TaBO4 in I41/amd, temperature: 300, mass of: Ta, mass: 91.2; Boltzmann equation in r²SCAN, with Ta's mass set to 91.2; share of the lattice thermal conductivity that is tunnelling between modes at 300 K by the Boltzmann equation in r2SCAN, with one element's mass changed 0.96 %; share of the heat-carrying phonons' scattering that is by four-phonon collisions at 300 K by the Boltzmann equation in r2SCAN, with one element's mass changed 2.1 %; free path beyond which half of the heat is carried at 300 K by the Boltzmann equation in r2SCAN, with one element's mass changed 133.8 nm; lattice thermal conductivity along a at 300 K by the Boltzmann equation in r2SCAN, with one element's mass changed 43.45 W/(m K); lattice thermal conductivity along b at 300 K by the Boltzmann equation in r2SCAN, with one element's mass changed 43.45 W/(m K); lattice thermal conductivity along c at 300 K by the Boltzmann equation in r2SCAN, with one element's mass changed 55.38 W/(m K)
ordered Ta0.5Nb1.5O3 in R-3, No. 148, temperature: 300, grain: 50, mass of: Nb, mass: 181.0; Boltzmann equation in r²SCAN, with Nb's mass set to 181; share of the lattice thermal conductivity that is tunnelling between modes at 300 K by the Boltzmann equation in r2SCAN, with one element's mass changed 1.38 %; share of the heat-carrying phonons' scattering that is by four-phonon collisions at 300 K by the Boltzmann equation in r2SCAN, with one element's mass changed 1.5 %; free path beyond which half of the heat is carried at 300 K by the Boltzmann equation in r2SCAN, with one element's mass changed 137.7 nm; lattice thermal conductivity along a at 300 K by the Boltzmann equation in r2SCAN, with one element's mass changed 13.58 W/(m K); lattice thermal conductivity along b at 300 K by the Boltzmann equation in r2SCAN, with one element's mass changed 13.58 W/(m K); lattice thermal conductivity along c at 300 K by the Boltzmann equation in r2SCAN, with one element's mass changed 14.72 W/(m K)
Na2AgSb in Cmcm, No. 63, temperature: 300, mass of: Ag, mass: 197.0; Boltzmann equation in r²SCAN, with Ag's mass set to 197; share of the lattice thermal conductivity that is tunnelling between modes at 300 K by the Boltzmann equation in r2SCAN, with one element's mass changed 9.63 %; share of the heat-carrying phonons' scattering that is by four-phonon collisions at 300 K by the Boltzmann equation in r2SCAN, with one element's mass changed 15.9 %; free path beyond which half of the heat is carried at 300 K by the Boltzmann equation in r2SCAN, with one element's mass changed 19.4 nm; lattice thermal conductivity along a at 300 K by the Boltzmann equation in r2SCAN, with one element's mass changed 1.00 W/(m K); lattice thermal conductivity along b at 300 K by the Boltzmann equation in r2SCAN, with one element's mass changed 0.92 W/(m K); lattice thermal conductivity along c at 300 K by the Boltzmann equation in r2SCAN, with one element's mass changed 1.38 W/(m K)
Zn3BeTe4 in I-42m, temperature: 300, mass of: Be, mass: 65.4; Boltzmann equation in r²SCAN+rVV10, with Be's mass set to 65.4; share of the lattice thermal conductivity that is tunnelling between modes at 300 K by the Boltzmann equation in r2SCAN, with one element's mass changed 0.83 %; share of the heat-carrying phonons' scattering that is by four-phonon collisions at 300 K by the Boltzmann equation in r2SCAN, with one element's mass changed 14.9 %; free path beyond which half of the heat is carried at 300 K by the Boltzmann equation in r2SCAN, with one element's mass changed 265.4 nm; lattice thermal conductivity along a at 300 K by the Boltzmann equation in r2SCAN, with one element's mass changed 16.06 W/(m K); lattice thermal conductivity along b at 300 K by the Boltzmann equation in r2SCAN, with one element's mass changed 16.06 W/(m K); lattice thermal conductivity along c at 300 K by the Boltzmann equation in r2SCAN, with one element's mass changed 15.15 W/(m K)
chalcopyrite zinc germanium phosphide, temperature: 300, mass of: Zn, mass: 9.0; Boltzmann equation in r²SCAN, with Zn's mass set to 9; share of the lattice thermal conductivity that is tunnelling between modes at 300 K by the Boltzmann equation in r2SCAN, with one element's mass changed 0.33 %; share of the heat-carrying phonons' scattering that is by four-phonon collisions at 300 K by the Boltzmann equation in r2SCAN, with one element's mass changed 5.8 %; free path beyond which half of the heat is carried at 300 K by the Boltzmann equation in r2SCAN, with one element's mass changed 461.4 nm; lattice thermal conductivity along a at 300 K by the Boltzmann equation in r2SCAN, with one element's mass changed 50.55 W/(m K); lattice thermal conductivity along b at 300 K by the Boltzmann equation in r2SCAN, with one element's mass changed 50.55 W/(m K); lattice thermal conductivity along c at 300 K by the Boltzmann equation in r2SCAN, with one element's mass changed 50.89 W/(m K)